compound; space group; case; functional; remark; result
Cu10Te4S13; Cm, #8; S-site Cl, 4b site (0.37, 0.37, 0.52), under growth conditions most favorable to the defect; r2SCAN with HSE06 band edges; further charges may be stable; "E_f(q = +1, EF = E_VBM) 1.47 eV; E_f(q = 0, EF = E_VBM) 0.79 eV; E_f(q = -1, EF = E_VBM) 1.77 eV"
ordered Ba0.5Sr0.5CuAs; P-3m1, #164; -; r2SCAN; -; "shortest Cu–As bond length 2.48 Å; shortest Sr–Cu bond length 3.26 Å; shortest Ba–As bond length 3.40 Å"